Computed values

r2SCAN+U gives LiFe2F6 (space group P2) a density of 3.82 g/cm³ and an energy above competing phases of 30 meV/atom.

r2SCAN gives Be2 F5 Rb1 (space group P321) a density of 2.86 g/cm³, an energy above competing phases of -7 meV/atom and a cohesive energy of 5.02 eV/atom.